Crystal & Space group & Functional & Result \\
\hline
monoclinic LaSnF7 & P2_1 & r²SCAN & electric field gradient (EFG) Vzz at lanthanum nuclei -7.73 ×10²¹ V/m²; η of the EFG at La 0.97; abs(CQ) for La 38.5 MHz; highest NQR transition frequency for La 7.42 MHz; electric field gradient (EFG) Vzz at tin nuclei -1.35 ×10²¹ V/m²; η of the EFG at Sn 0.97 \\
Zr4ZnP & P4/mcc & r²SCAN & electric field gradient (EFG) Vzz at zirconium nuclei 5.86 ×10²¹ V/m²; η of the EFG at Zr 0.12; abs(CQ) for Zr 24.9 MHz; highest NQR transition frequency for Zr 7.46 MHz; electric field gradient (EFG) Vzz at zinc nuclei 2.22 ×10²¹ V/m²; η of the EFG at Zn 0.00 \\
triclinic C7H14ClN10NdO6 & P-1 & r2SCAN+rVV10 & electric field gradient (EFG) Vzz at chlorine nuclei -3.46 ×10²¹ V/m²; η of the EFG at Cl 0.94; abs(CQ) for Cl 6.84 MHz; highest NQR transition frequency for Cl 3.89 MHz \\
monoclinic Rb6Si2OS6 & P2_1/c & r2SCAN+rVV10 & electric field gradient (EFG) Vzz at silicon nuclei 0.85 ×10²¹ V/m²; η of the EFG at Si 0.20; electric field gradient (EFG) Vzz at oxygen nuclei 9.85 ×10²¹ V/m²; η of the EFG at O 0.11; abs(CQ) for O 6.09 MHz; highest NQR transition frequency for O 1.82 MHz \\
rhombohedral Sr2AgN & R3m & r2SCAN+rVV10 & electric field gradient (EFG) Vzz at silver nuclei 6.56 ×10²¹ V/m²; η of the EFG at Ag 0.00; electric field gradient (EFG) Vzz at nitrogen nuclei 1.28 ×10²¹ V/m²; η of the EFG at N 0.00; abs(CQ) for N 0.633 MHz; highest NQR transition frequency for N 0.475 MHz \\
monoclinic Cs2LaPuSe4 & P2/m & r2SCAN+rVV10 & electric field gradient (EFG) Vzz at lanthanum nuclei 5.11 ×10²¹ V/m²; η of the EFG at La 0.16; abs(CQ) for La 25.5 MHz; highest NQR transition frequency for La 5.44 MHz \\
trigonal ThP2O6F2 & P-3m1 & r2SCAN+rVV10 & electric field gradient (EFG) Vzz at thorium nuclei 32.5 ×10²¹ V/m²; η of the EFG at Th 0.00; abs(CQ) for Th 2447 MHz; highest NQR transition frequency for Th 734 MHz; electric field gradient (EFG) Vzz at phosphorus nuclei 6.15 ×10²¹ V/m²; η of the EFG at P 0.00 \\
monoclinic LiSrPuSe3 & P2_1/m & r2SCAN+rVV10 & electric field gradient (EFG) Vzz at lithium nuclei 0.043 ×10²¹ V/m²; η of the EFG at Li 0.16; abs(CQ) for Li 0.042 MHz; highest NQR transition frequency for Li 0.021 MHz; electric field gradient (EFG) Vzz at strontium nuclei 1.68 ×10²¹ V/m²; η of the EFG at Sr 0.38 \\
orthorhombic Ra2AgO3 & Immm & r²SCAN & electric field gradient (EFG) Vzz at silver nuclei 16.6 ×10²¹ V/m²; η of the EFG at Ag 0.42; electric field gradient (EFG) Vzz at radium nuclei -6.10 ×10²¹ V/m²; η of the EFG at Ra 0.02 \\
monoclinic AgIn5S8 & C2 & r2SCAN+rVV10 & electric field gradient (EFG) Vzz at silver nuclei 1.53 ×10²¹ V/m²; η of the EFG at Ag 0.51 \\
orthorhombic YSc3S4 & Cmmm & r²SCAN & electric field gradient (EFG) Vzz at yttrium nuclei 0.24 ×10²¹ V/m²; η of the EFG at Y 0.71 \\
orthorhombic Rb2PdI2Br2 & Pmm2 & r2SCAN+rVV10 & electric field gradient (EFG) Vzz at iodine nuclei 59.9 ×10²¹ V/m²; η of the EFG at I 0.11; abs(CQ) for I 997 MHz; highest NQR transition frequency for I 298 MHz; electric field gradient (EFG) Vzz at bromine nuclei 32.2 ×10²¹ V/m²; η of the EFG at Br 0.19 \\
RbPbBr3 & Cmcm & r2SCAN+rVV10 & electric field gradient (EFG) Vzz at rubidium nuclei 0.26 ×10²¹ V/m²; η of the EFG at Rb 0.16; abs(CQ) for Rb 0.852 MHz; highest NQR transition frequency for Rb 0.428 MHz; electric field gradient (EFG) Vzz at lead nuclei 3.97 ×10²¹ V/m²; η of the EFG at Pb 0.94 \\
orthorhombic ordered Mg0.25Cd0.75O & Cmmm & r²SCAN & electric field gradient (EFG) Vzz at magnesium nuclei 0.41 ×10²¹ V/m²; η of the EFG at Mg 0.60; abs(CQ) for Mg 1.96 MHz; highest NQR transition frequency for Mg 0.555 MHz \\
tetragonal SrCrRuP2 & I-4m2 & r²SCAN & electric field gradient (EFG) Vzz at phosphorus nuclei -2.20 ×10²¹ V/m²; η of the EFG at P 0.11 \\
tetragonal Ag2MgInSe4 & I-4 & r2SCAN+rVV10 & electric field gradient (EFG) Vzz at magnesium nuclei 0.03 ×10²¹ V/m²; electric field gradient (EFG) Vzz at indium nuclei 0.18 ×10²¹ V/m²; η of the EFG at In 0.00; abs(CQ) for In 3.27 MHz; highest NQR transition frequency for In 0.545 MHz; electric field gradient (EFG) Vzz at selenium nuclei 13.1 ×10²¹ V/m² \\
tetragonal Zr4RuZn3 & P4/mmm & r²SCAN & electric field gradient (EFG) Vzz at ruthenium nuclei -2.71 ×10²¹ V/m²; η of the EFG at Ru 0.00; abs(CQ) for Ru 30.1 MHz; highest NQR transition frequency for Ru 9.04 MHz \\
cubic Na6BaBr8 & Fm-3m & r2SCAN+rVV10 & electric field gradient (EFG) Vzz at sodium nuclei -0.181 ×10²¹ V/m²; η of the EFG at Na 0.83; abs(CQ) for Na 0.454 MHz; highest NQR transition frequency for Na 0.252 MHz; electric field gradient (EFG) Vzz at barium nuclei 0.00 ×10²¹ V/m² \\
orthorhombic K2BaPbBi2 & Pmc2_1 & r2SCAN+rVV10 & electric field gradient (EFG) Vzz at barium nuclei 9.01 ×10²¹ V/m²; η of the EFG at Ba 0.07; abs(CQ) for Ba 51.4 MHz; highest NQR transition frequency for Ba 25.7 MHz; electric field gradient (EFG) Vzz at lead nuclei -16.8 ×10²¹ V/m²; η of the EFG at Pb 0.70 \\
orthorhombic KCe2CuSe4 & Cmcm & r2SCAN+rVV10 & electric field gradient (EFG) Vzz at potassium nuclei 0.58 ×10²¹ V/m²; η of the EFG at K 0.15; abs(CQ) for K 0.852 MHz; highest NQR transition frequency for K 0.428 MHz; electric field gradient (EFG) Vzz at copper nuclei 1.81 ×10²¹ V/m²; η of the EFG at Cu 0.98 \\
trigonal Sr3FeGe2O9 & P-3m1 & r2SCAN+U & electric field gradient (EFG) Vzz at iron nuclei 0.09 ×10²¹ V/m²; η of the EFG at Fe 0.00; electric field gradient (EFG) Vzz at germanium nuclei -0.33 ×10²¹ V/m²; η of the EFG at Ge 0.00; abs(CQ) for Ge 1.58 MHz; highest NQR transition frequency for Ge 0.263 MHz \\
trigonal AcInTeO6 & P-31c & r²SCAN & electric field gradient (EFG) Vzz at tellurium nuclei 1.53 ×10²¹ V/m²; η of the EFG at Te 0.00; electric field gradient (EFG) Vzz at oxygen nuclei 10.1 ×10²¹ V/m²; η of the EFG at O 0.54; abs(CQ) for O 6.26 MHz; highest NQR transition frequency for O 1.79 MHz \\
BaSr2As & R3m & r2SCAN+rVV10 & electric field gradient (EFG) Vzz at barium nuclei 2.02 ×10²¹ V/m²; η of the EFG at Ba 0.00; abs(CQ) for Ba 11.5 MHz; highest NQR transition frequency for Ba 5.77 MHz; electric field gradient (EFG) Vzz at arsenic nuclei 7.31 ×10²¹ V/m²; η of the EFG at As 0.00 \\
hexagonal LaYNi4Sn2 & P-6m2 & r²SCAN & electric field gradient (EFG) Vzz at tin nuclei 14.6 ×10²¹ V/m²; η of the EFG at Sn 0.00 \\
hexagonal Hf3Ti3CoTe2 & P-62m & r²SCAN & electric field gradient (EFG) Vzz at hafnium nuclei -13.7 ×10²¹ V/m²; η of the EFG at Hf 0.61; abs(CQ) for Hf 1115 MHz; highest NQR transition frequency for Hf 230 MHz; electric field gradient (EFG) Vzz at titanium nuclei -4.83 ×10²¹ V/m²; η of the EFG at Ti 0.88 \\
tetragonal YCo2B2 & I4/mmm & r²SCAN & electric field gradient (EFG) Vzz at boron nuclei 1.01 ×10²¹ V/m²; η of the EFG at B 0.00; abs(CQ) for B 0.991 MHz; highest NQR transition frequency for B 0.495 MHz \\
Mg2NbRh4In & P4/mmm & r²SCAN & electric field gradient (EFG) Vzz at indium nuclei -0.72 ×10²¹ V/m²; η of the EFG at In 0.00; abs(CQ) for In 13.5 MHz; highest NQR transition frequency for In 2.25 MHz \\
tetragonal CuAu7Ga2Sb2 & I4/mmm & r²SCAN & electric field gradient (EFG) Vzz at copper nuclei -0.32 ×10²¹ V/m²; η of the EFG at Cu 0.07; abs(CQ) for Cu 1.71 MHz; highest NQR transition frequency for Cu 0.856 MHz; electric field gradient (EFG) Vzz at gallium nuclei -11.4 ×10²¹ V/m²; η of the EFG at Ga 0.00 \\
tetragonal Ag3F2 & I4/mmm & r²SCAN & electric field gradient (EFG) Vzz at fluorine nuclei 0.99 ×10²¹ V/m²; η of the EFG at F 0.00 \\
tetragonal YRu2Zn2C & P4/mmm & r²SCAN & electric field gradient (EFG) Vzz at yttrium nuclei -4.10 ×10²¹ V/m²; η of the EFG at Y 0.00; electric field gradient (EFG) Vzz at ruthenium nuclei 9.46 ×10²¹ V/m²; η of the EFG at Ru 0.43; abs(CQ) for Ru 105 MHz; highest NQR transition frequency for Ru 30.5 MHz \\
triclinic C13H9NO3 & P-1 & r2SCAN+rVV10 & electric field gradient (EFG) Vzz at nitrogen nuclei -7.51 ×10²¹ V/m²; η of the EFG at N 0.24; abs(CQ) for N 3.71 MHz; highest NQR transition frequency for N 3.01 MHz \\
LaFeCoC2 & I-4m2 & r²SCAN & electric field gradient (EFG) Vzz at lanthanum nuclei -19.6 ×10²¹ V/m²; η of the EFG at La 0.00; abs(CQ) for La 97.5 MHz; highest NQR transition frequency for La 20.9 MHz; electric field gradient (EFG) Vzz at iron nuclei 1.36 ×10²¹ V/m²; η of the EFG at Fe 0.00 \\